First-principles data

| Compound | Symmetry | Theory | Result |
|---|---|---|---|
| HfGe2VO8 | #21 | MACE-MPA-0 (machine-learned potential) | unit cell volume 287.2 Å³; number of atoms in the cell 24 |
| ZrCuZn | #189 | r2SCAN | volume of the unit cell 144.5 Å³; number of atoms in the cell 9; volume per atom 16.05 Å³ |
| Al4CO4 | #36 | PBEsol | unit cell volume 449.4 Å³; number of formula units Z 4; volume per atom 12.48 Å³ |
| SrMn2F6 | P-31m | PBEsol | volume of the conventional unit cell 135.6 Å³; number of atoms in the cell 9; volume per atom 15.07 Å³ |
| Na3LiAl4C4 | #187 | SCAN+rVV10 | unit cell volume 175.4 Å³; number of formula units Z 1 |
| VW3Co4Ge4 | Pm | PBEsol | volume of the conventional unit cell 154.6 Å³; number of formula units Z 1; volume per atom 12.88 Å³ |
| BaAl2Ti2O8 | #147 | r2SCAN | cell volume V (Z = 1) 212.6 Å³ |
| In3Al4P4Sb3 | #160 | MACE-MPA-0 (machine-learned potential) | unit cell volume (hexagonal axes, Z = 3) 1101 Å³ |